DFT results

Q: What does HSE06+SOC give for conduction-band electrons in monoclinic GeO5Y2 [C2/c]?
A: The S at carrier concentration 1e+18 cm⁻³ and T = 900 K is -538 μV/K, the S at carrier concentration 1e+19 cm⁻³ and T = 900 K is -342 μV/K and the S at carrier concentration 1e+20 cm⁻³ and T = 900 K is -160 μV/K.

Q: What does r2SCAN+SOC give for hole transport in monoclinic Ag2O6TeZn2 [C2/m] (remark: The undoped crystal's own electrons and holes change the coefficient by 10 μV/K or more up to 10¹⁸ per cm³ at 900 K, and the second set's often at heavier doping and lower temperature too. Those values hang on the gap, and on giving electrons and holes the same relaxation time. r2SCAN usually makes a gap too narrow. HSE06 gives these bands a gap of 2.12 eV)?
A: The S at carrier concentration 1e+18 cm⁻³ and T = 900 K is 622 μV/K, the S at carrier concentration 1e+19 cm⁻³ and T = 900 K is 544 μV/K, the S at carrier concentration 1e+20 cm⁻³ and T = 900 K is 348 μV/K and the S at carrier concentration 1e+21 cm⁻³ and T = 900 K is 155 μV/K.

Task: estimate the HSE06+SOC result for conduction-band electrons in orthorhombic AgF5Hf [Immm].
Answer: S at carrier concentration 1e+18 cm⁻³ and T = 900 K -578 μV/K, S at carrier concentration 1e+19 cm⁻³ and T = 900 K -381 μV/K and S at carrier concentration 1e+20 cm⁻³ and T = 900 K -193 μV/K

Task: estimate the HSE06+SOC result for hole transport in rhombohedral I3O9Sc [R-3] (remark: The holes are so heavy that they may hop rather than move in bands, which the calculation assumes).
Answer: S at carrier concentration 1e+18 cm⁻³ and T = 900 K 842 μV/K, S at carrier concentration 1e+19 cm⁻³ and T = 900 K 644 μV/K, S at carrier concentration 1e+20 cm⁻³ and T = 900 K 445 μV/K and S at carrier concentration 1e+21 cm⁻³ and T = 900 K 245 μV/K

Task: estimate the HSE06+SOC result for hole transport in rhombohedral SSeSr2 [R-3m].
Answer: S at carrier concentration 1e+18 cm⁻³ and T = 900 K 671 μV/K, S at carrier concentration 1e+19 cm⁻³ and T = 900 K 474 μV/K, S at carrier concentration 1e+20 cm⁻³ and T = 900 K 283 μV/K and S at carrier concentration 1e+21 cm⁻³ and T = 900 K 130 μV/K

Task: estimate the r2SCAN+SOC result for electrons in CaCu2O4 [I41/a] (remark: The undoped crystal's own electrons and holes change the coefficient by 10 μV/K or more up to 10¹⁹ per cm³ at 900 K, and the second set's often at heavier doping and lower temperature too. Those values hang on the gap, and on giving electrons and holes the same relaxation time. r2SCAN usually makes a gap too narrow).
Answer: S at carrier concentration 1e+18 cm⁻³ and T = 900 K -378 μV/K, S at carrier concentration 1e+19 cm⁻³ and T = 900 K -497 μV/K, S at carrier concentration 1e+20 cm⁻³ and T = 900 K -356 μV/K and S at carrier concentration 1e+21 cm⁻³ and T = 900 K -164 μV/K

Task: estimate the r2SCAN+SOC result for electrons in FePSe [P21/c] (remark: The undoped crystal's own electrons and holes change the coefficient by 10 μV/K or more up to 10¹⁸ per cm³ at 300 K, up to 10²⁰ at 600 K and up to 10²⁰ at 900 K, and the second set's often at heavier doping and lower temperature too. Those values, of which some even have their sign reversed, hang on the gap, and on giving electrons and holes the same relaxation time. r2SCAN usually makes a gap too narrow. HSE06 gives these bands a gap of 0.94 eV).
Answer: S at carrier concentration 1e+18 cm⁻³ and T = 900 K -18 μV/K, S at carrier concentration 1e+19 cm⁻³ and T = 900 K -35 μV/K, S at carrier concentration 1e+20 cm⁻³ and T = 900 K -172 μV/K and S at carrier concentration 1e+21 cm⁻³ and T = 900 K -182 μV/K

Task: estimate the HSE06+SOC result for hole transport in orthorhombic InLaS3 [Pnma].
Answer: S at carrier concentration 1e+18 cm⁻³ and T = 900 K 737 μV/K, S at carrier concentration 1e+19 cm⁻³ and T = 900 K 538 μV/K, S at carrier concentration 1e+20 cm⁻³ and T = 900 K 340 μV/K and S at carrier concentration 1e+21 cm⁻³ and T = 900 K 144 μV/K

Task: estimate the HSE06+SOC result for electrons in AgAlSe2 [P42/m].
Answer: S at carrier concentration 1e+18 cm⁻³ and T = 900 K -587 μV/K, S at carrier concentration 1e+19 cm⁻³ and T = 900 K -390 μV/K, S at carrier concentration 1e+20 cm⁻³ and T = 900 K -208 μV/K and S at carrier concentration 1e+21 cm⁻³ and T = 900 K -119 μV/K

Task: estimate the r2SCAN+SOC result for conduction-band electrons in tetragonal BPSi2 [I-42d] (remark: The undoped crystal's own electrons and holes change the coefficient by 10 μV/K or more up to 10¹⁸ per cm³ at 600 K and up to 10¹⁹ at 900 K, and the second set's often at heavier doping and lower temperature too. Those values hang on the gap, and on giving electrons and holes the same relaxation time. r2SCAN usually makes a gap too narrow. HSE06 gives these bands a gap of 0.93 eV).
Answer: S at carrier concentration 1e+18 cm⁻³ and T = 900 K -58 μV/K, S at carrier concentration 1e+19 cm⁻³ and T = 900 K -319 μV/K, S at carrier concentration 1e+20 cm⁻³ and T = 900 K -225 μV/K and S at carrier concentration 1e+21 cm⁻³ and T = 900 K -80 μV/K

Q: What does r2SCAN+SOC give for conduction-band electrons in tetragonal CdP2?
A: The S at carrier concentration 1e+18 cm⁻³ and T = 900 K is -661 μV/K, the S at carrier concentration 1e+19 cm⁻³ and T = 900 K is -464 μV/K, the S at carrier concentration 1e+20 cm⁻³ and T = 900 K is -270 μV/K and the S at carrier concentration 1e+21 cm⁻³ and T = 900 K is -116 μV/K.

Task: estimate the r2SCAN+SOC result for conduction-band electrons in rhombohedral S2Sn [R-3m].
Answer: S at carrier concentration 1e+18 cm⁻³ and T = 900 K -673 μV/K, S at carrier concentration 1e+19 cm⁻³ and T = 900 K -475 μV/K, S at carrier concentration 1e+20 cm⁻³ and T = 900 K -279 μV/K and S at carrier concentration 1e+21 cm⁻³ and T = 900 K -104 μV/K

Task: estimate the r2SCAN+SOC result for hole transport in monoclinic AsBa3N [C2/m].
Answer: S at carrier concentration 1e+18 cm⁻³ and T = 900 K 590 μV/K, S at carrier concentration 1e+19 cm⁻³ and T = 900 K 399 μV/K, S at carrier concentration 1e+20 cm⁻³ and T = 900 K 229 μV/K and S at carrier concentration 1e+21 cm⁻³ and T = 900 K 132 μV/K

Task: estimate the r2SCAN+SOC result for conduction-band electrons in triclinic C4H6AgN3O3S [P-1].
Answer: S at carrier concentration 1e+18 cm⁻³ and T = 900 K -703 μV/K, S at carrier concentration 1e+19 cm⁻³ and T = 900 K -505 μV/K, S at carrier concentration 1e+20 cm⁻³ and T = 900 K -306 μV/K and S at carrier concentration 1e+21 cm⁻³ and T = 900 K -106 μV/K

Q: What does r2SCAN+SOC give for conduction-band electrons in monoclinic As2LaP [Pm] (remark: The undoped crystal's own electrons and holes change the coefficient by 10 μV/K or more up to 10¹⁹ per cm³ at 300 K, up to 10²⁰ at 600 K and up to 10²⁰ at 900 K, and the second set's often at heavier doping and lower temperature too. Those values hang on the overlap, and on giving electrons and holes the same relaxation time. r2SCAN can close a real gap. HSE06 gives these bands no gap)?
A: The S at carrier concentration 1e+18 cm⁻³ and T = 900 K is -36 μV/K, the S at carrier concentration 1e+19 cm⁻³ and T = 900 K is -42 μV/K and the S at carrier concentration 1e+20 cm⁻³ and T = 900 K is -83 μV/K.

Task: estimate the HSE06+SOC result for electrons in Ba(IO3)2 [C2/c].
Answer: S at carrier concentration 1e+18 cm⁻³ and T = 900 K -721 μV/K, S at carrier concentration 1e+19 cm⁻³ and T = 900 K -522 μV/K, S at carrier concentration 1e+20 cm⁻³ and T = 900 K -324 μV/K and S at carrier concentration 1e+21 cm⁻³ and T = 900 K -129 μV/K

Q: What does HSE06+SOC give for holes in Li2AgGe [R-3m]?
A: The S at carrier concentration 1e+18 cm⁻³ and T = 900 K is 9 μV/K, the S at carrier concentration 1e+19 cm⁻³ and T = 900 K is 9 μV/K, the S at carrier concentration 1e+20 cm⁻³ and T = 900 K is 9 μV/K and the S at carrier concentration 1e+21 cm⁻³ and T = 900 K is 8 μV/K.

Task: estimate the r2SCAN+SOC result for holes in ScAgGe [P-62m] (remark: The undoped crystal's own electrons and holes change the coefficient by 10 μV/K or more up to 10²⁰ per cm³ at 300 K, up to 10²¹ at 600 K and up to 10²¹ at 900 K, and the second set's often at heavier doping and lower temperature too. Those values, of which some even have their sign reversed, hang on the overlap, and on giving electrons and holes the same relaxation time. r2SCAN can close a real gap. HSE06 gives these bands no gap).
Answer: S at carrier concentration 1e+18 cm⁻³ and T = 900 K 12 μV/K, S at carrier concentration 1e+19 cm⁻³ and T = 900 K 12 μV/K, S at carrier concentration 1e+20 cm⁻³ and T = 900 K 17 μV/K and S at carrier concentration 1e+21 cm⁻³ and T = 900 K 56 μV/K

Q: What does r2SCAN+SOC give for hole transport in half-Heusler NiSnTi [F-43m] (remark: The undoped crystal's own electrons and holes change the coefficient by 10 μV/K or more up to 10¹⁹ per cm³ at 600 K and up to 10²⁰ at 900 K, and the second set's often at heavier doping and lower temperature too. Those values, of which some even have their sign reversed, hang on the gap, and on giving electrons and holes the same relaxation time. HSE06 gives these bands a gap of 0.60 eV)?
A: The S at carrier concentration 1e+18 cm⁻³ and T = 900 K is -48 μV/K, the S at carrier concentration 1e+19 cm⁻³ and T = 900 K is 40 μV/K, the S at carrier concentration 1e+20 cm⁻³ and T = 900 K is 346 μV/K and the S at carrier concentration 1e+21 cm⁻³ and T = 900 K is 213 μV/K.

Q: What does HSE06+SOC give for conduction-band electrons in trigonal Ag2BaCaP2 [P-3m1]?
A: The S at carrier concentration 1e+18 cm⁻³ and T = 900 K is 97 μV/K, the S at carrier concentration 1e+19 cm⁻³ and T = 900 K is -343 μV/K, the S at carrier concentration 1e+20 cm⁻³ and T = 900 K is -305 μV/K and the S at carrier concentration 1e+21 cm⁻³ and T = 900 K is -129 μV/K.

Q: What does HSE06+SOC give for electrons in In2GeS4 [C2/m]?
A: The S at carrier concentration 1e+18 cm⁻³ and T = 900 K is -613 μV/K, the S at carrier concentration 1e+19 cm⁻³ and T = 900 K is -427 μV/K, the S at carrier concentration 1e+20 cm⁻³ and T = 900 K is -239 μV/K and the S at carrier concentration 1e+21 cm⁻³ and T = 900 K is -85 μV/K.

Q: What does r2SCAN+SOC give for conduction-band electrons in tetragonal Be2GeP4Si [I-4] (remark: The undoped crystal's own electrons and holes change the coefficient by 10 μV/K or more up to 10¹⁸ per cm³ at 900 K, and the second set's often at heavier doping and lower temperature too. Those values hang on the gap, and on giving electrons and holes the same relaxation time. r2SCAN usually makes a gap too narrow. HSE06 gives these bands a gap of 1.55 eV)?
A: The S at carrier concentration 1e+18 cm⁻³ and T = 900 K is -523 μV/K, the S at carrier concentration 1e+19 cm⁻³ and T = 900 K is -339 μV/K, the S at carrier concentration 1e+20 cm⁻³ and T = 900 K is -177 μV/K and the S at carrier concentration 1e+21 cm⁻³ and T = 900 K is -105 μV/K.

Q: What does r2SCAN+SOC give for holes in Ge2OF5 [C2/m]?
A: The S at carrier concentration 1e+18 cm⁻³ and T = 900 K is 791 μV/K, the S at carrier concentration 1e+19 cm⁻³ and T = 900 K is 592 μV/K, the S at carrier concentration 1e+20 cm⁻³ and T = 900 K is 394 μV/K and the S at carrier concentration 1e+21 cm⁻³ and T = 900 K is 190 μV/K.

Task: estimate the HSE06+SOC result for hole transport in monoclinic GeO8P2Pb [C2/c].
Answer: S at carrier concentration 1e+18 cm⁻³ and T = 900 K 781 μV/K, S at carrier concentration 1e+19 cm⁻³ and T = 900 K 582 μV/K, S at carrier concentration 1e+20 cm⁻³ and T = 900 K 384 μV/K and S at carrier concentration 1e+21 cm⁻³ and T = 900 K 188 μV/K